r2SCAN meta-GGA predicts that VLiRb2O4 in Cmc2_1 has a formation enthalpy of -2.44 eV atom⁻¹. r2SCAN meta-GGA predicts that Co2FeMn in Fm-3m has a formation enthalpy of -0.20 eV atom⁻¹. r2SCAN meta-GGA predicts that Na4TiO4 in P-1 has a formation enthalpy of -2.31 eV atom⁻¹. DFT (PBEsol) predicts that SnZnCu2Se3S in Cm has a formation enthalpy of -0.39 eV atom⁻¹. OFR2 predicts that Cd2Zn5S7 in R3m (remark: doubtful: it includes the strain energy of another functional's geometry) has a formation enthalpy of -0.83 eV atom⁻¹. r2SCAN meta-GGA predicts that CaPtCuGa2 in P4/nmm has a formation enthalpy of -0.66 eV atom⁻¹. r2SCAN meta-GGA predicts that NpMgSr2S5 in Cmc2_1 has a formation enthalpy of -2.07 eV atom⁻¹. GAM gives CdSrBaBr6 in Imm2 (remark: doubtful: it includes the strain energy of another functional's geometry) a formation enthalpy of -1.64 eV atom⁻¹.